DFT results

formula  symmetry  method  result
low-temperature triclinic iridium ditelluride  -  r2SCAN+rVV10  unit cell volume 365.1 Å³; number of atoms in the cell 15
CuFeBr2I2  P1  MACE-MPA-0 (machine-learned potential)  cell volume V (6 atoms) 222.4 Å³
hcp Sc  P63/mmc  PBEsol  unit-cell volume (2 atoms) 47.27 Å³
vanadium nitride  No. 194  PET-OMat-S (machine-learned potential)  volume of the conventional unit cell 34.92 Å³; number of atoms in the cell 4